Computed values

SrZn$_{2}$Sb$_{2}$ (space group P$\bar{3}$m1), p-type carriers
functional: HSE06 + SOC
peak thermoelectric power factor per relaxation time at 300 K: 4.1 ×10¹⁰ W/(m K² s)
peak thermoelectric power factor per relaxation time at 600 K: 9.8 ×10¹⁰ W/(m K² s)
peak thermoelectric power factor per relaxation time at 900 K: 18 ×10¹⁰ W/(m K² s)